Computed values

crystal; space group; functional; net magnetic moment per formula unit [μB]
cubic VFeBeGa; F-43m, #216; r²SCAN; 0.00
cubic Rb2LiAlF6; Fm-3m, #225; r²SCAN; 0.00